Computed values

r2SCAN+U run on KFeTc₂O₈ (No. 12) finished: width of the hyperbolic region = 0.11 eV, average interband contribution to Im(ε) in the 800–2500 nm range = 3.0
r2SCAN+rVV10 run on Ni₃PtTe₈ (No. 12) finished: width of the hyperbolic region = 0.00 eV, average interband contribution to Im(ε) in the 800–2500 nm range = 42
r2SCAN meta-GGA run on CaInGa₃ (No. 31) finished: width of the hyperbolic region = 0.00 eV, average interband contribution to Im(ε) in the 800–2500 nm range = 46
r2SCAN meta-GGA run on Sc₂Mg₂IrIn₆ (No. 123) finished: width of the hyperbolic region = 0.00 eV, average interband contribution to Im(ε) in the 800–2500 nm range = 39